First-principles data

r2SCAN run on hexagonal CoNi (P-6m2) finished: mean surface energy of the equilibrium shape = 2.45 J/m², share of the equilibrium shape on its main form of face = 33 %, flatness of the equilibrium shape = 1.01, elongation of the equilibrium shape = 1, sphericity of the equilibrium shape = 0.95, formation energy of a 5 nm particle = 0.212 eV per atom
r2SCAN run on trigonal MnRu6Si5 (P-3m1) finished: mean surface energy of the equilibrium shape = 2.02 J/m², flatness of the equilibrium shape = 1, elongation of the equilibrium shape = 1.01, sphericity of the equilibrium shape = 0.91, formation energy of a 5 nm particle = -0.431 eV per atom
r2SCAN run on orthorhombic Zr4C3O (Cmmm) finished: mean surface energy of the equilibrium shape = 1.64 J/m², flatness of the equilibrium shape = 1, elongation of the equilibrium shape = 1.02, sphericity of the equilibrium shape = 0.81, formation energy of a 5 nm particle = -1.333 eV per atom
r2SCAN run on Pt2Mo-type VNi2, face: (0 1 0) finished: mean surface energy of the equilibrium shape = 2.78 J/m², flatness of the equilibrium shape = 1.09, elongation of the equilibrium shape = 1, sphericity of the equilibrium shape = 0.95, formation energy of a 5 nm particle = 0.019 eV per atom, share of the equilibrium shape on {010} = 3 %